DFT results

| crystal | symmetry | system | theory | result |
|---|---|---|---|---|
| rhombohedral Y8CSe3S4 | R-3m | neutral sulfur vacancy (VS) (site 2 of 2), 32-atom supercell | GGA-PBEsol | density of states N(E) averaged over approximately EF ± 0.4 eV 0.374 states/eV per atom |
| trigonal V4MoMn | P-3m1 | - | r²SCAN | magnetic moment 0.0 Bohr magnetons per atom |